Calculated properties

Compound	Symmetry	Functional	Result	experimental value
La4Os6O19	No. 197	r²SCAN	shear modulus 66 GPa; Young's modulus 171 GPa	-
HfPd5Sn	No. 123	r²SCAN	shear modulus 58.2 GPa; Young's modulus 155 GPa; Poisson ratio 0.34; density 11.4 g/cm³; hydrostatic bulk modulus 158 GPa; universal anisotropy index 0.80	-
BaCdSbF	No. 129	r2SCAN+rVV10	shear modulus 23.6 GPa; Young's modulus 60.4 GPa; Poisson ratio 0.28; density 6.36 g/cm³; hydrostatic bulk modulus 44.0 GPa; universal anisotropy index 0.79	-
ScHfOs2	No. 225	r²SCAN	shear modulus 104 GPa; Young's modulus 267 GPa	-
Rb3CrF7	No. 127	r2SCAN+U	shear modulus 13.9 GPa; Young's modulus 36.0 GPa; Poisson ratio 0.30; density 3.87 g/cm³; hydrostatic bulk modulus 29.4 GPa; universal anisotropy index 2.6	-
LaPd2Ga	No. 62	r²SCAN	shear modulus 30.2 GPa; Young's modulus 82.4 GPa; Poisson ratio 0.36; density 8.81 g/cm³; hydrostatic bulk modulus 98.6 GPa; universal anisotropy index 0.38	-
Ta4VB6	No. 65	r²SCAN	shear modulus 224 GPa; Young's modulus 538 GPa; Poisson ratio 0.20; density 12.3 g/cm³; hydrostatic bulk modulus 297 GPa; universal anisotropy index 0.08	-
TlErS2	No. 166	r2SCAN+rVV10	shear modulus 31.6 GPa; Young's modulus 79.5 GPa; Poisson ratio 0.26; density 7.19 g/cm³; hydrostatic bulk modulus 54.7 GPa; universal anisotropy index 0.62	density = 6.9 g/cm³ (alpha-NaFeO2 type)